formula, space group, functional, remark, total magnetic moment [μB per formula unit]
KAs, P212121, r2SCAN, -, 0.00
Cd4Zn11TiSe16, I-42m, r2SCAN, the magnetic order is undecided, 1.99